Calculations on Ga$_{6}$Ni$_{6}$Ca in Immm with r2SCAN yield a field gradient Vzz (Ca) of -1.40 ×10²¹ V/m², a field gradient's asymmetry (Ca) of 0.17, a quadrupole coupling size (Ca) of 1.38 MHz and a highest NQR line (Ca) of 0.296 MHz.
Calculations on a hexagonal WN(0001)/cubic pyrochlore Ca$_{2}$Ta$_{2}$O$_{7}$(110) stack with r2SCAN+rVV10 (remark: this method failed a lab check: work of separation) yield a work of separation of 1.41 J/m².
Calculations on Ti6Ru5Ga in Immm with r2SCAN yield an electrons per atom (filled shells, Ti 3d) of 2.8, a band centre from the Fermi level (filled shells, Ti 3d) of -2.69 eV, an electrons per atom (filled shells, Ru 4d) of 7.3, a band centre from the Fermi level (filled shells, Ru 4d) of -3.19 eV, an electrons per atom (filled shells, Ga 4s) of 1.2 and a band centre from the Fermi level (filled shells, Ga 4s) of -7.67 eV.
With mBEEF, we obtain for FeCaSrBaO$_{6}$ in F$\bar{4}$3m a magnetic moment of 0.40 μB per atom.
Calculations on a neutral Y vacancy in Y3ScO6 in Ia-3 (Y-rich) with r2SCAN yield a unrelaxed formation energy of 15.29 eV and a change of net moment of 1 μB.
With r2SCAN, we obtain for Ti$_{2}$AuS$_{4}$ in Fd$\bar{3}$m a bulk modulus of 98 GPa.
With r2SCAN, we obtain for IrInMg$_{2}$O$_{6}$ in R3 a mean Bader charge (Mg) of 1.76 e, a mean Bader charge (In) of 1.95 e, a mean Bader charge (Ir) of 2.05 e and a mean Bader charge (O) of -1.25 e.
With r2SCAN, we obtain for the (100) facet of rocksalt HfC in Fm$\bar{3}$m an adsorption energy of H by r2SCAN of -0.52 eV.
With r2SCAN+SOC, we obtain for Ga7Te10 in R32 (remark: The undoped crystal's own electrons and holes change the coefficient by 10 μV/K or more up to 10¹⁹ per cm³ at 900 K, and the second set's often at heavier doping and lower temperature too. Those values hang on the gap, and on giving electrons and holes the same relaxation time. r2SCAN usually makes a gap too narrow. In the DFT code and without spin-orbit coupling, HSE06 gives these bands a gap of 1.58 eV) a undoped Seebeck coefficient (600 K) of -314 μV/K and a undoped Seebeck coefficient (900 K) of -243 μV/K.
Calculations on valence-band holes in K$_{2}$ZnN$_{4}$H$_{8}$ in P$\bar{1}$ with r2SCAN+SOC yield a Seebeck coefficient at 300 K (doping 1e+18 per cm³) of 629 μV/K, a Seebeck coefficient at 300 K (doping 1e+19 per cm³) of 431 μV/K, a Seebeck coefficient at 300 K (doping 1e+20 per cm³) of 239 μV/K and a Seebeck coefficient at 300 K (doping 1e+21 per cm³) of 79 μV/K.
Calculations on FeTi$_{2}$O$_{10}$P$_{2}$ in P2$_{1}$/c with r2SCAN+U and HSE06 yield a highest polar longitudinal frequency of 1223 cm-1.
Calculations on amorphous Si$_{29.6}$Ca$_{5.6}$O$_{64.8}$ with r2SCAN with HSE06's shift (remark: a learned potential made the glass) yield a theoretical Tauc gap of 6.869 eV and a refractive index at 633 nm of 1.507.
Calculations on Sn$_{4}$Pd$_{3}$Ba$_{2}$Ge in P$\bar{4}$m2 with r2SCAN yield a unscreened plasma energy of free electrons of 3.79 eV, a least unscreened plasma energy over polarisations of 1.82 eV, a lowest plasmon of 11.58 eV, a plasmonic quality −ε1/ε2 at 633 nm of 0.64, a sunlight absorbed by an opaque piece of 39 % and a daylight through a 10 nm film of 40 %.
With r2SCAN, we obtain for BaNiO3 in P63mc (+2.4% uniaxial strain along [1-100], other dimensions held) (remark: doubtful) an energy relative to the unstrained cell of 3.822 meV/atom and a uniaxial stress, positive in tension of 3.728 GPa.
Calculations on V$_{6}$BC$_{3}$ in P2$_{1}$/m with r2SCAN yield a colour CIELAB (L*) of 79, a colour CIELAB (a*) of 0.00, a colour CIELAB (b*) of 3 and a colour CIELAB (C*) of 3.
With r2SCAN+SOC, we obtain for valence-band holes in AuSr$_{2}$P in P2$_{1}$/m (remark: The undoped crystal's own electrons and holes change the coefficient by 10 μV/K or more up to 10¹⁹ per cm³ at 900 K, and the second set's often at heavier doping and lower temperature too. Those values hang on the gap, and on giving electrons and holes the same relaxation time. r2SCAN usually makes a gap too narrow. HSE06 gives these bands a gap of 1.18 eV) a Seebeck coefficient at 600 K (doping 1e+18 per cm³) of 704 μV/K, a Seebeck coefficient at 600 K (doping 1e+19 per cm³) of 506 μV/K, a Seebeck coefficient at 600 K (doping 1e+20 per cm³) of 315 μV/K and a Seebeck coefficient at 600 K (doping 1e+21 per cm³) of 154 μV/K.
Calculations on BiGa$_{4}$As$_{3}$ in Amm2 (evaluated at temperature T = 600 K) with r2SCAN+rVV10 yield a frequency below which heat is carried (50%) of 49 cm-1 and a frequency below which heat is carried (90%) of 112 cm-1.
Calculations on Rb3K2AgBr6 in C2/m with r2SCAN+rVV10 shifted to the HSE06 gap yield an onset of direct absorption at 1 per μm of 5.17 eV, a theoretical onset above band gap of 0.81 eV, an onset of direct absorption at 10 per μm of 5.86 eV, a direct absorption at 589 nm of 0.00 per μm and an efficiency of an ideal solar cell 0.5 μm thick by direct absorption of 0.0 %.
With r2SCAN, we obtain for Na2MnTiS4 in P2/m a bulk modulus of 57 GPa.
With r2SCAN, we obtain for AgNa$_{5}$O$_{4}$ in C2/m a distance to the next valence band of 0.00 eV.
With r2SCAN, we obtain for the (10$\bar{1}$0) facet of Pt$_{2}$ScLaSi$_{2}$ in P$\bar{3}$m1 (outermost layer a half layer of LaSc, subsurface PtSi) an outer atoms move out from slab middle (Sc) of -0.14 Å and an outer atoms move out from slab middle (La) of -0.43 Å.
With PBEsol, we obtain for AgCd2AlO4 in I-42m a density of states within about 0.4 eV of the Fermi level of 0.227 states/eV per atom.
With r2SCAN+rVV10, we obtain for Ca2MgBi2 in Cmc21 a nearest neighbours (Mg–Bi) of 2.85 Å and a nearest neighbours (Ca–Bi) of 3.20 Å.
Calculations on half-Heusler IrHfAs with r2SCAN yield an electrons per atom (filled shells, Hf 5d) of 2.9, a band centre from the Fermi level (filled shells, Hf 5d) of -2.69 eV, an electrons per atom (filled shells, Ir 5d) of 8.0, a band centre from the Fermi level (filled shells, Ir 5d) of -3.04 eV, an electrons per atom (filled shells, As 4s) of 1.6 and a band centre from the Fermi level (filled shells, As 4s) of -11.83 eV.